Calculated properties

Mn3CoAl4 in P4/mmm by MS0 -> total spin moment 7.66 μB per formula unit
V$_{2}$Pd$_{2}$GeSi in Pmc2$_{1}$ by DFT (r2SCAN) (remark: another spin order may be lower) -> total spin moment 2.84 μB per formula unit
CuMo$_{2}$O$_{7}$ in P2/c by DFT (r2SCAN) -> total spin moment 0.00 μB per formula unit
LiPbOBr in Pnma by r2SCAN+rVV10 -> total spin moment 0.00 μB per formula unit
Ba$_{2}$Sr$_{2}$IrRhO$_{8}$ in Amm2 by DFT (PBEsol) (remark: another spin order may be lower) -> total spin moment 1.16 μB per formula unit
Fe$_{13}$Ir$_{3}$ in P4/mmm by DFT (PBEsol) -> total spin moment 35.14 μB per formula unit
Mo(N$_{3}$)$_{3}$ in Pm$\bar{3}$m by DFT (r2SCAN) -> total spin moment 0.00 μB per formula unit
LaHSe in Pnma by DFT (PBE) -> total spin moment 0.00 μB per formula unit